{"formula": "Au2AgSn", "sg": "P4/mmm", "xc": "PBEsol", "intrinsic resistivity at 300 K [μΩ-cm]": 11}
{"formula": "RuRh", "sg": "Pmma", "xc": "r2SCAN", "intrinsic resistivity at 300 K [μΩ-cm]": 11}
{"formula": "Ir2RhCu", "sg": "P4mm", "xc": "PBEsol", "intrinsic resistivity at 300 K [μΩ-cm]": 7}
{"formula": "Sc4Zn3Si", "sg": "R-3m", "xc": "r2SCAN", "intrinsic resistivity at 300 K [μΩ-cm]": 36}
{"formula": "AlB2-type ZrB2", "sg": "P6/mmm", "case": "shear strain of +4.5% between the [0001] and [1-100] directions", "xc": "PBEsol", "intrinsic resistivity at 300 K [μΩ-cm]": 5, "expt.": "unstrained ZrB2 (P6/mmm): resistivity = 9.2 μΩ cm (298 K)"}
{"formula": "SrPtIn2", "sg": "Cmcm", "xc": "r2SCAN", "intrinsic resistivity at 300 K [μΩ-cm]": 22}
{"formula": "SrAg", "sg": "Pnma", "xc": "r2SCAN", "intrinsic resistivity at 300 K [μΩ-cm]": 19}
{"formula": "Zr2AgAl", "sg": "Pmmm", "xc": "PBEsol", "intrinsic resistivity at 300 K [μΩ-cm]": 27}
{"formula": "MoZnSb", "sg": "I4mm", "xc": "PBEsol", "intrinsic resistivity at 300 K [μΩ-cm]": 59}
{"formula": "ScNiCu", "sg": "Imma", "xc": "PBEsol", "intrinsic resistivity at 300 K [μΩ-cm]": 23}
{"formula": "BaCu2As2", "sg": "I4/mmm", "xc": "r2SCAN", "intrinsic resistivity at 300 K [μΩ-cm]": 50}